{"compound": "lithium copper nitride (Li2CuN)", "space_group": "C2/m", "method": "HSE06", "total spin moment [μB/formula unit]": 0.00}
{"compound": "YbIr", "space_group": "Pm-3m", "method": "r2SCAN", "net magnetic moment [μB/formula unit]": 0.7}
{"compound": "Mg4Mn3Ga3", "space_group": "Pmna", "method": "r2SCAN", "net magnetic moment [μB/formula unit]": 0.00}
{"compound": "calcium gallium aluminum silicide (CaGaAlSi)", "space_group": "P3m1", "method": "r2SCAN", "total spin moment [μB per formula unit]": 0.00}
{"compound": "Pd6Ge2Bi", "space_group": "Pnma", "method": "r2SCAN+rVV10", "total spin moment [μB/formula unit]": 0.00}
{"compound": "sodium cobalt oxide (Na5Co3O8)", "space_group": "P1", "method": "r2SCAN+U", "total magnetic moment [μB/formula unit]": 2.00}
{"compound": "Fe7Ir3PdNi3", "space_group": "P4mm", "method": "PBEsol", "remark": "another spin order may be lower", "net moment [μB/formula unit]": 19.42}
{"compound": "Ge3Se7", "space_group": "R-3m", "method": "r2SCAN+rVV10", "total spin moment per formula unit [μB]": 0.00}
{"compound": "CuBrCl", "space_group": "P21/m", "method": "rVV10", "remark": "doubtful", "net magnetic moment per f.u. [μ_B]": 0.38}
{"compound": "barium calcium nickel hydride (BaCaNi2H6)", "space_group": "Fm-3m", "method": "PBEsol", "total spin moment per formula unit [μB]": 0.00}
{"compound": "Rb2CrH5", "space_group": "P4/mmm", "method": "r2SCAN", "total spin moment [μB/formula unit]": 0.00}
{"compound": "CoPtNi2", "space_group": "Pmmm", "method": "PBEsol", "remark": "another spin order may be lower", "magnetic moment [μB/formula unit]": 3.41}
{"compound": "rock-salt scandium arsenide", "space_group": "Fm-3m", "method": "r2SCAN", "net moment [μB/formula unit]": 0.00}
{"compound": "Y2(CN2)3", "space_group": "R-3c", "method": "r2SCAN+rVV10", "magnetic moment per formula unit [μB]": 0.00}
{"compound": "lead praseodymium scandium oxide (PbPr2Sc2O7)", "space_group": "I4/mmm", "method": "r2SCAN", "remark": "another spin order may be lower", "magnetic moment per formula unit [μB]": 4.00}
{"compound": "Sb2SeCl", "space_group": "R-3m", "method": "r2SCAN+rVV10", "total magnetic moment [μB/formula unit]": 0.00}